DFT results

AgCu3O4 [Fmmm]
functional: PBEsol+DMFT
largest lasting moment of a d shell in the paramagnet: 0.707 μB
largest instantaneous moment of a d shell: 0.908 μB

Ni2PtMnN [P4/mmm]
functional: PBEsol+DMFT
largest lasting moment of a d shell in the paramagnet: 3.512 μB
largest instantaneous moment of a d shell: 3.689 μB

MnCo4In3 [R-3m], +1% biaxial strain in the (0001) plane
functional: PBEsol+DMFT
largest lasting moment of a d shell in the paramagnet: 3.618 μB
largest instantaneous moment of a d shell: 3.763 μB

RhTi3 [Fm-3m]
functional: PBEsol+DMFT
remark: not the ground state
largest lasting moment of a d shell in the paramagnet: 0.770 μB
largest instantaneous moment of a d shell: 1.812 μB
mass enhancement of the quasiparticles: 1.468

CuNiCo [P3m1]
functional: PBEsol+DMFT
largest lasting moment of a d shell in the paramagnet: 1.001 μB
largest instantaneous moment of a d shell: 1.662 μB
mass enhancement of the quasiparticles: 2.461

MoYO3 [Pnma], uniaxially strained by +1.2% along [001]
functional: PBEsol+DMFT
remark: not the ground state
largest lasting moment of a d shell in the paramagnet: 2.647 μB
largest instantaneous moment of a d shell: 2.844 μB

Mn2La2O5 [Pbam], cell parameters taken from La2Cu2O5
functional: PBEsol+DMFT
largest lasting moment of a d shell in the paramagnet: 4.553 μB
largest instantaneous moment of a d shell: 4.605 μB

Sn2NiBa [R-3m], cell parameters taken from BaPdSn2
functional: PBEsol+DMFT
largest lasting moment of a d shell in the paramagnet: 0.060 μB
largest instantaneous moment of a d shell: 0.942 μB
mass enhancement of the quasiparticles: 1.130